First-principles data

Compound; Space group; System; Method; Remark; Result
Zn4O9As2; P21/c; Mo incorporated on the As sublattice, Wyckoff 4e, x = 0.34, y = 0.5, z = 0.73; r2SCAN with HSE06 band edges; further charges may be stable; emission FWHM at 300 K for hole capture in charge state 0 0.67 eV
cubic scandium(III) oxide; -; B incorporated on the O sublattice; hybrid DFT (HSE06); -; emission FWHM at 300 K for hole capture in charge state +2 0.66 eV
CuLa3SiS7; P63; Si-on-Cu antisite; r2SCAN with HSE06 band edges; further charges may be stable; emission FWHM at 300 K for hole capture in charge state +1 0.37 eV
antifluorite sodium selenide; Fm-3m; N incorporated on the Se sublattice; r2SCAN+rVV10 with HSE06 band edges; -; emission FWHM at 300 K for hole capture in charge state -1 0.43 eV